Computed values

[HSE06] Ni2SnCuIn2 (space group P-6m2): unit-cell volume = 103.8 Å³, number of formula units Z = 1
[LAK] WZ aluminium arsenide: unit cell volume (Z = 2) = 94.23 Å³
[PET-OMat-S (machine-learned potential)] Hf5Ti3Mo6 (space group Pm): unit-cell volume (14 atoms) = 251.2 Å³
[r²SCAN+D3(BJ)-ATM] LuAs2O4Cl (space group P4/mmm): volume of the conventional unit cell = 108.1 Å³, number of atoms in the cell = 8, volume per atom = 13.51 Å³
[PET-OMAD-S (machine-learned potential)] SrSnTi2Se6 (space group P4/mmm): unit-cell volume (10 atoms) = 240.0 Å³, volume per atom = 24.00 Å³
[PBEsol] ZrRh8Sb2 (space group Immm): cell volume (Z = 2) = 347.0 Å³, volume per atom = 15.77 Å³
[r²SCAN+rVV10] CeBr2F (space group R3m): unit cell volume (hexagonal axes) = 314.3 Å³, number of formula units Z = 3
[PBEsol] Cd5STe4 (space group I4/m): cell volume V = 508.5 Å³, number of formula units Z = 2
[HSEsol] Ga2TeS2 (space group I41md): volume of the unit cell (Z = 4) = 504.4 Å³
[PBEsol] YPtBi (yttrium platinum bismuth) (space group F-43m): unit cell volume (Z = 4) = 294.5 Å³
[r²SCAN+rVV10] K4Pr3NpS8 (space group R-3m): unit cell volume (hexagonal axes) = 1330 Å³, number of formula units Z = 3
[PBEsol] LuYOsAg (space group F-43m): unit cell volume (Z = 4) = 318.1 Å³
[r²SCAN] ScIn4AlN6 (space group Pm): unit cell volume = 141.5 Å³, number of formula units Z = 1
[LDA] In3Ge2Bi2 (space group C2/m): unit cell volume = 371.6 Å³, number of formula units Z = 2
[PBE] PbSi2Ge3 (space group Cm): cell volume (24 atoms) = 608.4 Å³, volume per atom = 25.35 Å³
[MACE-MPA-0 (machine-learned potential)] MnFe11Ir4 (space group Pm-3m): cell volume V (Z = 1) = 206.6 Å³
[SevenNet-0 (machine-learned potential)] Y3Pt2Ag3 (space group P-62m): cell volume V = 179.6 Å³, number of formula units Z = 1
[r²SCAN] Sc2ZrRu5B2 (space group P4/mbm): unit cell volume (Z = 2) = 278.0 Å³
[MACE-MPA-0 (machine-learned potential)] AgInSe2 (silver indium diselenide) (space group R3m): unit cell volume (hexagonal axes, 12 atoms) = 350.2 Å³
[r²SCAN] Sc4Si3GeO14 (space group Pm): conventional cell volume = 251.1 Å³, number of atoms in the cell = 22
[r²SCAN] IrPTe (space group Pbca): unit cell volume = 454.8 Å³, number of formula units Z = 8
[r²SCAN] Tl2MnBr6 (space group Fm-3m): unit-cell volume (36 atoms) = 1080 Å³
[r²SCAN] In (indium metal) (space group R-3m): cell volume V (hexagonal axes, 9 atoms) = 236.8 Å³
[RPBE] GaInSb2 (space group P3m1): volume of the unit cell (4 atoms) = 136.6 Å³